Computed values

Fe2MgCsCl8 [No. 2] | r²SCAN+U+rVV10 | principal EFG component V_zz at the Cs site 6.50 ×10²¹ V/m² | cesium electric field gradient (EFG) asymmetry parameter 0.87 | magnitude of C_Q(Cs) 0.539 MHz | highest zero-field quadrupole resonance frequency of the Cs nuclei 0.106 MHz | principal EFG component V_zz at the Mg site -0.26 ×10²¹ V/m² | magnesium electric field gradient (EFG) asymmetry parameter 0.61
TiCuGa [Imma] | DFT-r2SCAN | principal EFG component V_zz at the Ti site 0.50 ×10²¹ V/m² | titanium electric field gradient (EFG) asymmetry parameter 0.45 | magnitude of C_Q(Ti) 2.99 MHz | highest zero-field quadrupole resonance frequency of the Ti nuclei 0.628 MHz | principal EFG component V_zz at the Cu site -2.95 ×10²¹ V/m² | copper electric field gradient (EFG) asymmetry parameter 0.66
RuAgF6 [No. 216] | DFT-r2SCAN | principal EFG component V_zz at the Ag site -0.005 ×10²¹ V/m² | silver electric field gradient (EFG) asymmetry parameter 0.00 | principal EFG component V_zz at the Ru site -0.094 ×10²¹ V/m² | ruthenium electric field gradient (EFG) asymmetry parameter 0.00 | magnitude of C_Q(Ru) 1.05 MHz | highest zero-field quadrupole resonance frequency of the Ru nuclei 0.314 MHz
NiEu2H6 [No. 139] | DFT-r2SCAN | principal EFG component V_zz at the Eu site -2.26 ×10²¹ V/m² | europium electric field gradient (EFG) asymmetry parameter 0.00 | magnitude of C_Q(Eu) 49.3 MHz | highest zero-field quadrupole resonance frequency of the Eu nuclei 14.8 MHz | principal EFG component V_zz at the Ni site -1.39 ×10²¹ V/m² | nickel electric field gradient (EFG) asymmetry parameter 0.00
Li8Sb2Te [No. 71] | DFT-r2SCAN | principal EFG component V_zz at the Sb site -4.22 ×10²¹ V/m² | antimony electric field gradient (EFG) asymmetry parameter 0.79 | magnitude of C_Q(Sb) 55.3 MHz | highest zero-field quadrupole resonance frequency of the Sb nuclei 15.2 MHz | principal EFG component V_zz at the Te site -6.91 ×10²¹ V/m² | tellurium electric field gradient (EFG) asymmetry parameter 0.92
ZnZr2 [No. 139] | DFT-r2SCAN | principal EFG component V_zz at the Zr site -0.64 ×10²¹ V/m² | zirconium electric field gradient (EFG) asymmetry parameter 0.00 | magnitude of C_Q(Zr) 2.73 MHz | highest zero-field quadrupole resonance frequency of the Zr nuclei 0.820 MHz | principal EFG component V_zz at the Zn site -1.15 ×10²¹ V/m² | zinc electric field gradient (EFG) asymmetry parameter 0.00
GeSiON2 [No. 4] | DFT-r2SCAN | principal EFG component V_zz at the O site 10.7 ×10²¹ V/m² | oxygen electric field gradient (EFG) asymmetry parameter 0.16 | magnitude of C_Q(O) 6.62 MHz | highest zero-field quadrupole resonance frequency of the O nuclei 1.98 MHz
RuYSi [No. 62] | DFT-r2SCAN | principal EFG component V_zz at the Y site 3.63 ×10²¹ V/m² | yttrium electric field gradient (EFG) asymmetry parameter 0.65 | principal EFG component V_zz at the Ru site 6.23 ×10²¹ V/m² | ruthenium electric field gradient (EFG) asymmetry parameter 0.21 | magnitude of C_Q(Ru) 69.3 MHz | highest zero-field quadrupole resonance frequency of the Ru nuclei 20.6 MHz
PuBa2CsO5 [No. 71] | r²SCAN+U | principal EFG component V_zz at the Cs site 16.4 ×10²¹ V/m² | cesium electric field gradient (EFG) asymmetry parameter 0.29 | magnitude of C_Q(Cs) 1.36 MHz | highest zero-field quadrupole resonance frequency of the Cs nuclei 0.288 MHz | principal EFG component V_zz at the Ba site 9.17 ×10²¹ V/m² | barium electric field gradient (EFG) asymmetry parameter 0.41
CdPbCaBr6 [No. 163] | r²SCAN+rVV10 | principal EFG component V_zz at the Cd site -0.148 ×10²¹ V/m² | cadmium electric field gradient (EFG) asymmetry parameter 0.00 | principal EFG component V_zz at the Br site 17.4 ×10²¹ V/m² | bromine electric field gradient (EFG) asymmetry parameter 0.92 | magnitude of C_Q(Br) 130 MHz | highest zero-field quadrupole resonance frequency of the Br nuclei 73.4 MHz
Dy3CuSiS7 [P63] | DFT-r2SCAN | principal EFG component V_zz at the Cu site 9.20 ×10²¹ V/m² | copper electric field gradient (EFG) asymmetry parameter 0.00 | magnitude of C_Q(Cu) 49.0 MHz | highest zero-field quadrupole resonance frequency of the Cu nuclei 24.5 MHz | principal EFG component V_zz at the Si site -0.91 ×10²¹ V/m² | silicon electric field gradient (EFG) asymmetry parameter 0.00
AlCu3Ni2 [No. 65] | DFT-r2SCAN | principal EFG component V_zz at the Ni site -2.09 ×10²¹ V/m² | nickel electric field gradient (EFG) asymmetry parameter 0.58 | magnitude of C_Q(Ni) 8.20 MHz | highest zero-field quadrupole resonance frequency of the Ni nuclei 4.32 MHz | principal EFG component V_zz at the Al site 1.07 ×10²¹ V/m² | aluminum electric field gradient (EFG) asymmetry parameter 0.26
Ni2SrTl3F9 [No. 164] | r²SCAN+U | principal EFG component V_zz at the Sr site -6.26 ×10²¹ V/m² | strontium electric field gradient (EFG) asymmetry parameter 0.00 | magnitude of C_Q(Sr) 46.2 MHz | highest zero-field quadrupole resonance frequency of the Sr nuclei 7.70 MHz | principal EFG component V_zz at the Ni site 0.16 ×10²¹ V/m² | nickel electric field gradient (EFG) asymmetry parameter 0.00
RhAgLiF6 [No. 163] | DFT-r2SCAN | principal EFG component V_zz at the Li site -0.02 ×10²¹ V/m² | principal EFG component V_zz at the Ag site -0.13 ×10²¹ V/m² | silver electric field gradient (EFG) asymmetry parameter 0.00 | principal EFG component V_zz at the Rh site -7.29 ×10²¹ V/m² | rhodium electric field gradient (EFG) asymmetry parameter 0.00 | principal EFG component V_zz at the F site 15.3 ×10²¹ V/m²
Y2Pd4InAl [P-3m1] | DFT-r2SCAN | principal EFG component V_zz at the Al site 3.47 ×10²¹ V/m² | aluminum electric field gradient (EFG) asymmetry parameter 0.00 | magnitude of C_Q(Al) 12.3 MHz | highest zero-field quadrupole resonance frequency of the Al nuclei 3.69 MHz
Hf3GaN2 [No. 194] | DFT-r2SCAN | principal EFG component V_zz at the Ga site -14.3 ×10²¹ V/m² | gallium electric field gradient (EFG) asymmetry parameter 0.00 | magnitude of C_Q(Ga) 59.2 MHz | highest zero-field quadrupole resonance frequency of the Ga nuclei 29.6 MHz | principal EFG component V_zz at the N site -0.26 ×10²¹ V/m² | nitrogen electric field gradient (EFG) asymmetry parameter 0.00
Sr2ScS3 [P-3m1] | DFT-r2SCAN | principal EFG component V_zz at the Sr site -2.13 ×10²¹ V/m² | strontium electric field gradient (EFG) asymmetry parameter 0.00 | magnitude of C_Q(Sr) 15.7 MHz | highest zero-field quadrupole resonance frequency of the Sr nuclei 2.62 MHz | principal EFG component V_zz at the Sc site 0.27 ×10²¹ V/m² | scandium electric field gradient (EFG) asymmetry parameter 0.00
V6Mn5Co [Immm] | DFT-r2SCAN | principal EFG component V_zz at the Co site -0.18 ×10²¹ V/m² | cobalt electric field gradient (EFG) asymmetry parameter 0.34 | magnitude of C_Q(Co) 1.84 MHz | highest zero-field quadrupole resonance frequency of the Co nuclei 0.389 MHz
Zn10Au3Ag3 [No. 189] | DFT-r2SCAN | principal EFG component V_zz at the Ag site -2.41 ×10²¹ V/m²
KAuPuSe3 [Cmcm] | r²SCAN+rVV10 | principal EFG component V_zz at the K site -0.39 ×10²¹ V/m² | potassium electric field gradient (EFG) asymmetry parameter 0.09 | magnitude of C_Q(K) 0.564 MHz | highest zero-field quadrupole resonance frequency of the K nuclei 0.283 MHz
MgY2GeC [No. 123] | DFT-r2SCAN | principal EFG component V_zz at the Y site -23.8 ×10²¹ V/m² | yttrium electric field gradient (EFG) asymmetry parameter 0.04 | principal EFG component V_zz at the Mg site -5.52 ×10²¹ V/m² | magnesium electric field gradient (EFG) asymmetry parameter 0.00 | magnitude of C_Q(Mg) 26.5 MHz | highest zero-field quadrupole resonance frequency of the Mg nuclei 7.96 MHz
Ba2MnZrTe5 [Cmc21] | r²SCAN+rVV10 | principal EFG component V_zz at the Mn site 3.29 ×10²¹ V/m² | manganese electric field gradient (EFG) asymmetry parameter 0.52 | magnitude of C_Q(Mn) 26.3 MHz | highest zero-field quadrupole resonance frequency of the Mn nuclei 7.52 MHz | principal EFG component V_zz at the Zr site -6.79 ×10²¹ V/m² | zirconium electric field gradient (EFG) asymmetry parameter 0.13
CuGe2As3 [No. 9] | DFT-r2SCAN | principal EFG component V_zz at the Cu site 1.54 ×10²¹ V/m² | copper electric field gradient (EFG) asymmetry parameter 0.91 | magnitude of C_Q(Cu) 8.19 MHz | highest zero-field quadrupole resonance frequency of the Cu nuclei 4.62 MHz
CdC4O4·2H2O [P21/c] | r²SCAN+rVV10 | principal EFG component V_zz at the Cd site 7.72 ×10²¹ V/m² | cadmium electric field gradient (EFG) asymmetry parameter 0.28
AgYCa2S4 [No. 10] | DFT-r2SCAN | principal EFG component V_zz at the Ag site 2.61 ×10²¹ V/m² | silver electric field gradient (EFG) asymmetry parameter 0.16 | principal EFG component V_zz at the Y site -3.53 ×10²¹ V/m² | yttrium electric field gradient (EFG) asymmetry parameter 0.33
MnMg6CaO8 [No. 123] | r²SCAN+U | principal EFG component V_zz at the Ca site 2.33 ×10²¹ V/m² | calcium electric field gradient (EFG) asymmetry parameter 0.00 | magnitude of C_Q(Ca) 2.30 MHz | highest zero-field quadrupole resonance frequency of the Ca nuclei 0.492 MHz | principal EFG component V_zz at the Mn site -3.47 ×10²¹ V/m² | manganese electric field gradient (EFG) asymmetry parameter 0.00
AlZnNi3La [No. 10] | DFT-r2SCAN | principal EFG component V_zz at the La site 13.8 ×10²¹ V/m² | lanthanum electric field gradient (EFG) asymmetry parameter 0.46 | magnitude of C_Q(La) 68.8 MHz | highest zero-field quadrupole resonance frequency of the La nuclei 14.4 MHz | principal EFG component V_zz at the Zn site 5.96 ×10²¹ V/m² | zinc electric field gradient (EFG) asymmetry parameter 0.08
Al2Pd2NiFeTi2 [No. 115] | DFT-r2SCAN | principal EFG component V_zz at the Ti site -0.77 ×10²¹ V/m² | titanium electric field gradient (EFG) asymmetry parameter 0.87 | magnitude of C_Q(Ti) 4.58 MHz | highest zero-field quadrupole resonance frequency of the Ti nuclei 0.901 MHz | principal EFG component V_zz at the Fe site -0.09 ×10²¹ V/m² | iron electric field gradient (EFG) asymmetry parameter 0.00
Au2Cu2PtPd2 [No. 12] | DFT-r2SCAN | principal EFG component V_zz at the Pd site 2.21 ×10²¹ V/m² | palladium electric field gradient (EFG) asymmetry parameter 0.34 | magnitude of C_Q(Pd) 35.3 MHz | highest zero-field quadrupole resonance frequency of the Pd nuclei 10.4 MHz | principal EFG component V_zz at the Cu site -0.84 ×10²¹ V/m² | copper electric field gradient (EFG) asymmetry parameter 0.74
SnCuTlTe3 [No. 11] | r²SCAN+rVV10 | principal EFG component V_zz at the Tl site -3.44 ×10²¹ V/m² | thallium electric field gradient (EFG) asymmetry parameter 0.05 | principal EFG component V_zz at the Cu site 2.23 ×10²¹ V/m² | copper electric field gradient (EFG) asymmetry parameter 0.08 | magnitude of C_Q(Cu) 11.9 MHz | highest zero-field quadrupole resonance frequency of the Cu nuclei 5.93 MHz
InAg2TlSe4 [No. 82] | r²SCAN+rVV10 | principal EFG component V_zz at the Tl site -1.22 ×10²¹ V/m² | thallium electric field gradient (EFG) asymmetry parameter 0.00 | indium electric field gradient (EFG) asymmetry parameter 0.00
Mn3Mo3C [No. 227] | DFT-r2SCAN | principal EFG component V_zz at the Mo site -4.28 ×10²¹ V/m² | molybdenum electric field gradient (EFG) asymmetry parameter 0.98 | magnitude of C_Q(Mo) 2.28 MHz | highest zero-field quadrupole resonance frequency of the Mo nuclei 0.604 MHz | principal EFG component V_zz at the C site 0.15 ×10²¹ V/m² | carbon electric field gradient (EFG) asymmetry parameter 0.00